Calculated properties

formula, symmetry, functional, result
Y3NiHg2In3, "P-62m, No. 189", DFT-r2SCAN, N(EF) with SOC 0.41 per eV per atom
BaAuInAl2, I4mm, DFT-r2SCAN, N(EF) with SOC 0.39 per eV per atom
La2Pd6BSb, "R-3m, No. 166", DFT-r2SCAN, N(EF) with SOC 0.28 per eV per atom
CsAuTl, "P21/c, No. 14", DFT-r2SCAN, N(EF) with SOC 0.46 per eV per atom
SrFeSn3, "I4mm, No. 107", DFT-r2SCAN, N(EF) with SOC 0.59 per eV per atom
Y6Rh2AuTe3, "C2/m, No. 12", r²SCAN+rVV10, N(EF) with SOC 0.46 per eV per atom
Ni2ZnSn, Fm-3m, DFT-r2SCAN, N(EF) with SOC 0.42 per eV per atom
Tl3Sc2PaS6, "C2/m, No. 12", r²SCAN+rVV10, N(EF) with SOC 0.64 per eV per atom
HfPd5, "Cmmm, No. 65", DFT-r2SCAN, N(EF) with SOC 0.30 per eV per atom
Sr2MnPt3Si4, "P-4m2, No. 115", DFT-r2SCAN, N(EF) with SOC 0.40 per eV per atom
Ca2Tl2N, P-3m1, DFT-r2SCAN, N(EF) with SOC 0.18 per eV per atom
W2Ni21B6, Fm-3m, DFT-r2SCAN, N(EF) with SOC 0.53 per eV per atom; E_coh (SOC) 5.33 eV per atom
Ag7Au3Zn, "P3m1, No. 156", DFT-r2SCAN, N(EF) with SOC 0.21 per eV per atom
EuTl3, "P63/mmc, No. 194", DFT-r2SCAN, N(EF) with SOC 0.72 per eV per atom
CuAg2Au, "P4/nmm, No. 129", DFT-r2SCAN, N(EF) with SOC 0.28 per eV per atom
YAu, "Pnma, No. 62", DFT-r2SCAN, N(EF) with SOC 0.71 per eV per atom